First-principles data

Formula; Space group; Method; Sizes of spin moments (with spin-orbit coupling, Ir) [μB]
orthorhombic IrBi2AgO8; Cmmm; DFT (r2SCAN); 0.60
tetragonal Ir4La9RbO24; I4/m; DFT (r2SCAN); 0.72